[DFT (r2SCAN)] orthorhombic CsReO₄, (011) face, top layer Cs, then O: offset of occupied surface levels above the VB edge = 0.13 eV, mean in-plane tensile surface stress = 0.0 N/m